DFT results

Crystal; Space group; Method; Remark; Result
Ti(SeO3)2; #147; r2SCAN+rVV10; -; magnetic moment 0.00 μB/formula unit
LaLuO2F2; #166; GGA-PBE; -; magnetic moment per formula unit 0.00 μB
Bi2Mn2O3Se2; I4/mmm; DFT-LDA; not the ground state; magnetic moment 8.24 μB per formula unit
TaNbCo4Al2; #123; TPSS; another spin order may be lower; net magnetic moment 4.00 μB per formula unit
La2(SeO3)3; #2; r2SCAN meta-GGA; -; net moment m per formula unit 0.00 μ_B
Pb2(BF4)F3; #143; GGA-PBE; -; total magnetic moment per formula unit 0.00 μB
La6CBi3; #14; r2SCAN+rVV10; -; total spin moment 0.00 μB per formula unit
Ba2BiFeS5; #62; PBE+U; in its own antiferromagnetic order; net magnetisation 0.00 μB per formula unit
Ta4WPd3Se; #129; r2SCAN meta-GGA; -; total magnetic moment 0.00 μB/formula unit
Ga2HfS4Cl2; #164; r2SCAN+rVV10; -; magnetic moment 0.00 μB/formula unit
Mn2ZnN; #63; r2SCAN meta-GGA; -; magnetic moment 0.00 μB/formula unit
Mn6RuGe; #225; r2SCAN meta-GGA; the magnetic order is undecided; magnetic moment 6.46 μB/formula unit
Ti2NiF9; #164; HSE12; another spin order may be lower; magnetic moment 3.0 μB per formula unit
KFeF4; Cmcm; r2SCAN+U; -; total magnetic moment 0.00 μB/formula unit
MnCu7; #225; r2SCAN meta-GGA; -; net magnetisation 0.00 μB per formula unit
Mn3Co2Si3; P63/mcm; r2SCAN meta-GGA; -; net moment m per formula unit 10.35 μ_B